hexagonal Mg3Rh3Zn2B (space group No. 189) / r²SCAN / volume-normalised absorption cross-section of a small spherical particle in water over 400–700 nm: 12 μm²/μm³ / volume-normalised absorption cross-section of a small spherical particle in water over 700–1350 nm: 5.4 μm²/μm³